{"compound": "SrSF", "space_group": "C2/m", "method": "r2SCAN", "calculated E_g (direct) [eV]": 3.148}
{"compound": "AgAlO2", "space_group": "P63/mmc", "method": "PBEsol", "lattice thermal conductivity at 300 K, averaged over x, y and z [W/m-K]": 42.13, "lattice contribution to the thermal conductivity normal to the c axis at 300 K [W/m-K]": 46.22, "c-axis lattice thermal conductivity at 300 K [W/m-K]": 33.94, "orientation-averaged phonon thermal conductivity at 300 K for isotopically pure material [W/m-K]": 42.66}
{"compound": "2H-GaP", "system": "V_P defect", "method": "r2SCAN with HSE06 band edges", "remark": "further charges may be stable", "luminescence band width at 300 K for capture of an electron by the defect with charge +1 [eV]": 0.32}
{"compound": "hexagonal AlAgSr", "space_group": "P6_3/mmc", "method": "r2SCAN", "calculated band gap [eV]": 0.00}
{"compound": "cubic ordered Na0.5Li0.5BaH3", "space_group": "Fm-3m", "method": "r2SCAN with spin–orbit coupling", "SOC-induced valence-band spin splitting [meV]": 0.00, "valence-band spin-splitting strength α_v [eV Å]": 0.00, "spin splitting Δ_CB [meV]": 0.00, "coefficient α of the linear-in-k spin splitting in the conduction band [eV Å]": 0.00}
{"compound": "Fm-3m HfN(100) on Ibam SiSe2(110)", "method": "r2SCAN+rVV10", "shortest distance across the interface [Å]": 2.71, "dipole potential step across the interface [eV]": -1.53}
{"compound": "triclinic InAg3F8", "space_group": "P1", "method": "PBEsol+U", "largest ω_LO among the polar modes [1/cm]": 495}
{"compound": "hexagonal Al2MgP2", "space_group": "P6_3/mmc", "system": "on the lattice of MgIn2P2", "method": "r2SCAN", "Hill-averaged shear modulus G_H [GPa]": 25.39, "VRH Young's modulus [GPa]": 62.19, "elastic stiffness c11 [GPa]": 84.07, "elastic stiffness c12 [GPa]": 28.81, "elastic stiffness c13 [GPa]": 4.15, "elastic stiffness c33 [GPa]": 96.91}